Calculated properties

formula	space group	theory	result
Cu5 Pt2 Rh1	I4/mmm	r2SCAN	ε2 at 3 eV excluding the intraband (Drude) term 11; ε2 at 5 eV excluding the intraband (Drude) term 5.1
As2 Ba1 Cu1 Mn1	I-4m2	r2SCAN	ε2 at 0.5 eV excluding the intraband (Drude) term 18; ε2 at 0.75 eV excluding the intraband (Drude) term 14; ε2 at 1 eV excluding the intraband (Drude) term 7.8; ε2 at 1.25 eV excluding the intraband (Drude) term 4.5; ε2 at 1.5 eV excluding the intraband (Drude) term 4.1; ε2 at 2 eV excluding the intraband (Drude) term 6.2
Ge4 Mn4 Y1 Zr1	P4/mmm	r2SCAN	ε2 at 0.5 eV excluding the intraband (Drude) term 49; ε2 at 0.75 eV excluding the intraband (Drude) term 36; ε2 at 1 eV excluding the intraband (Drude) term 32; ε2 at 1.25 eV excluding the intraband (Drude) term 20; ε2 at 1.5 eV excluding the intraband (Drude) term 18; ε2 at 2 eV excluding the intraband (Drude) term 18
B2 iron rhodium	Pm-3m	r2SCAN	ε2 at 3 eV excluding the intraband (Drude) term 25; ε2 at 5 eV excluding the intraband (Drude) term 6.6
Au1 La3 N1	Cmcm	r2SCAN+rVV10	ε2 at 0.5 eV excluding the intraband (Drude) term 54; ε2 at 0.75 eV excluding the intraband (Drude) term 41; ε2 at 1 eV excluding the intraband (Drude) term 32; ε2 at 1.25 eV excluding the intraband (Drude) term 21; ε2 at 1.5 eV excluding the intraband (Drude) term 15; ε2 at 2 eV excluding the intraband (Drude) term 11
ReOs3	P63/mmc	r2SCAN	ε2 at 3 eV excluding the intraband (Drude) term 48; ε2 at 5 eV excluding the intraband (Drude) term 18
Al1 Mo2	P-3m1	r2SCAN	ε2 at 3 eV excluding the intraband (Drude) term 23; ε2 at 5 eV excluding the intraband (Drude) term 13
Ag1 Ba2 Mg3	R-3m	r2SCAN	ε2 at 0.5 eV excluding the intraband (Drude) term 65; ε2 at 0.75 eV excluding the intraband (Drude) term 44; ε2 at 1 eV excluding the intraband (Drude) term 38; ε2 at 1.25 eV excluding the intraband (Drude) term 23; ε2 at 1.5 eV excluding the intraband (Drude) term 21; ε2 at 2 eV excluding the intraband (Drude) term 10
Cu4 Ga1 Ge3 Y2	P-4m2	r2SCAN	ε2 at 0.5 eV excluding the intraband (Drude) term 66; ε2 at 0.75 eV excluding the intraband (Drude) term 31; ε2 at 1 eV excluding the intraband (Drude) term 23; ε2 at 1.25 eV excluding the intraband (Drude) term 15; ε2 at 1.5 eV excluding the intraband (Drude) term 14; ε2 at 2 eV excluding the intraband (Drude) term 18
Fe1 Pt1 Rh1 Zn1	F-43m	r2SCAN	ε2 at 3 eV excluding the intraband (Drude) term 19; ε2 at 5 eV excluding the intraband (Drude) term 7.5
Ag4 Cu1 Ga4	I4/mmm	r2SCAN	ε2 at 3 eV excluding the intraband (Drude) term 11; ε2 at 5 eV excluding the intraband (Drude) term 3.2
D019 Mg₃Sn	-	r2SCAN	ε2 at 0.5 eV excluding the intraband (Drude) term 65; ε2 at 0.75 eV excluding the intraband (Drude) term 58; ε2 at 1 eV excluding the intraband (Drude) term 48; ε2 at 1.25 eV excluding the intraband (Drude) term 43; ε2 at 1.5 eV excluding the intraband (Drude) term 53; ε2 at 2 eV excluding the intraband (Drude) term 27
Pd5Au5Al2	C2/m	r2SCAN	ε2 at 3 eV excluding the intraband (Drude) term 9.2; ε2 at 5 eV excluding the intraband (Drude) term 5.5
Au1 Ga1 Rh2	P4/mmm	r2SCAN	ε2 at 3 eV excluding the intraband (Drude) term 11; ε2 at 5 eV excluding the intraband (Drude) term 5.8
Li1 O4 Ru1	Cmcm	r2SCAN	ε2 at 0.5 eV excluding the intraband (Drude) term 0.91; ε2 at 0.75 eV excluding the intraband (Drude) term 0.03; ε2 at 1 eV excluding the intraband (Drude) term 0.00; ε2 at 1.25 eV excluding the intraband (Drude) term 0.00; ε2 at 1.5 eV excluding the intraband (Drude) term 0.00; ε2 at 2 eV excluding the intraband (Drude) term 0.24
Au1 Ir1 Mg5	P4/mmm	r2SCAN	ε2 at 0.5 eV excluding the intraband (Drude) term 39; ε2 at 0.75 eV excluding the intraband (Drude) term 31; ε2 at 1 eV excluding the intraband (Drude) term 34; ε2 at 1.25 eV excluding the intraband (Drude) term 34; ε2 at 1.5 eV excluding the intraband (Drude) term 25; ε2 at 2 eV excluding the intraband (Drude) term 13
C1 Hf1 Mg1 Zr2	P4/mmm	r2SCAN	ε2 at 0.5 eV excluding the intraband (Drude) term 2.2; ε2 at 0.75 eV excluding the intraband (Drude) term 7.0; ε2 at 1 eV excluding the intraband (Drude) term 20; ε2 at 1.25 eV excluding the intraband (Drude) term 23; ε2 at 1.5 eV excluding the intraband (Drude) term 18; ε2 at 2 eV excluding the intraband (Drude) term 16
Ga2 Mg8 Ru1	C2/m	r2SCAN	ε2 at 0.5 eV excluding the intraband (Drude) term 70; ε2 at 0.75 eV excluding the intraband (Drude) term 40; ε2 at 1 eV excluding the intraband (Drude) term 33; ε2 at 1.25 eV excluding the intraband (Drude) term 28; ε2 at 1.5 eV excluding the intraband (Drude) term 32; ε2 at 2 eV excluding the intraband (Drude) term 26
Be13 Pr1	Fm-3c	r2SCAN	ε2 at 3 eV excluding the intraband (Drude) term 13; ε2 at 5 eV excluding the intraband (Drude) term 11
Al1 Ga5 In2	P-1	r2SCAN	ε2 at 0.5 eV excluding the intraband (Drude) term 130; ε2 at 0.75 eV excluding the intraband (Drude) term 74; ε2 at 1 eV excluding the intraband (Drude) term 54; ε2 at 1.25 eV excluding the intraband (Drude) term 46; ε2 at 1.5 eV excluding the intraband (Drude) term 44; ε2 at 2 eV excluding the intraband (Drude) term 34
La1 Mg2 Si2	I4/mmm	r2SCAN	ε2 at 0.5 eV excluding the intraband (Drude) term 25; ε2 at 0.75 eV excluding the intraband (Drude) term 25; ε2 at 1 eV excluding the intraband (Drude) term 18; ε2 at 1.25 eV excluding the intraband (Drude) term 12; ε2 at 1.5 eV excluding the intraband (Drude) term 13; ε2 at 2 eV excluding the intraband (Drude) term 17
Cd1 Pd4 Sc3	R-3m	r2SCAN	ε2 at 3 eV excluding the intraband (Drude) term 6.8; ε2 at 5 eV excluding the intraband (Drude) term 12
B2 Ru5 Sc1 Zr2	P4/mbm	r2SCAN	ε2 at 3 eV excluding the intraband (Drude) term 22; ε2 at 5 eV excluding the intraband (Drude) term 15
Au2 La1 Sb1	Pmmn	r2SCAN	ε2 at 0.5 eV excluding the intraband (Drude) term 48; ε2 at 0.75 eV excluding the intraband (Drude) term 46; ε2 at 1 eV excluding the intraband (Drude) term 42; ε2 at 1.25 eV excluding the intraband (Drude) term 30; ε2 at 1.5 eV excluding the intraband (Drude) term 22; ε2 at 2 eV excluding the intraband (Drude) term 15
Nb5 Pt3	Cmmm	r2SCAN	ε2 at 0.5 eV excluding the intraband (Drude) term 104; ε2 at 0.75 eV excluding the intraband (Drude) term 77; ε2 at 1 eV excluding the intraband (Drude) term 66; ε2 at 1.25 eV excluding the intraband (Drude) term 49; ε2 at 1.5 eV excluding the intraband (Drude) term 38; ε2 at 2 eV excluding the intraband (Drude) term 26
Ca1 La2 Ru1	C2/m	r2SCAN	ε2 at 0.5 eV excluding the intraband (Drude) term 67; ε2 at 0.75 eV excluding the intraband (Drude) term 48; ε2 at 1 eV excluding the intraband (Drude) term 34; ε2 at 1.25 eV excluding the intraband (Drude) term 26; ε2 at 1.5 eV excluding the intraband (Drude) term 21; ε2 at 2 eV excluding the intraband (Drude) term 19
B2 Ga1 Ir5 Y2	P4/mbm	r2SCAN	ε2 at 3 eV excluding the intraband (Drude) term 14; ε2 at 5 eV excluding the intraband (Drude) term 11
Ir1 Mg4 Ru1 Sn2	P-6m2	r2SCAN	ε2 at 0.5 eV excluding the intraband (Drude) term 28; ε2 at 0.75 eV excluding the intraband (Drude) term 27; ε2 at 1 eV excluding the intraband (Drude) term 19; ε2 at 1.25 eV excluding the intraband (Drude) term 17; ε2 at 1.5 eV excluding the intraband (Drude) term 12; ε2 at 2 eV excluding the intraband (Drude) term 12
Y2PdGa6	P-3m1	r2SCAN	ε2 at 0.5 eV excluding the intraband (Drude) term 80; ε2 at 0.75 eV excluding the intraband (Drude) term 51; ε2 at 1 eV excluding the intraband (Drude) term 44; ε2 at 1.25 eV excluding the intraband (Drude) term 45; ε2 at 1.5 eV excluding the intraband (Drude) term 33; ε2 at 2 eV excluding the intraband (Drude) term 23
SrLa3Au4	P4/mmm	r2SCAN	ε2 at 3 eV excluding the intraband (Drude) term 3.4; ε2 at 5 eV excluding the intraband (Drude) term 8.0
Al3 Sc1 Th2	P6₃/mmc	r2SCAN	ε2 at 3 eV excluding the intraband (Drude) term 14; ε2 at 5 eV excluding the intraband (Drude) term 9.1
Eu1 Zn1	Pm-3m	r2SCAN	ε2 at 3 eV excluding the intraband (Drude) term 11; ε2 at 5 eV excluding the intraband (Drude) term 5.3